Calculated properties

Q: What does r²SCAN with spin–orbit coupling give for electrons in Ca4TiN4 [P-1]?
A: The peak τ-scaled power factor σS²/τ at 600 K under the constraint abs(S) ≥ 100 μV K⁻¹ is 8.2 ×10¹⁰ W/(m K² s) and the peak τ-scaled power factor σS²/τ at 900 K under the constraint abs(S) ≥ 100 μV K⁻¹ is 15 ×10¹⁰ W/(m K² s).

Q: What does HSE06 with spin–orbit coupling give for hole carriers in GeS [P2₁/m]?
A: The Seebeck coefficient S at T = 600 K and doping concentration 1e+18 cm⁻³ is 439 uV/K, the Seebeck coefficient S at T = 600 K and doping concentration 1e+19 cm⁻³ is 283 uV/K, the Seebeck coefficient S at T = 600 K and doping concentration 1e+20 cm⁻³ is 126 uV/K and the Seebeck coefficient S at T = 600 K and doping concentration 1e+21 cm⁻³ is 92 uV/K.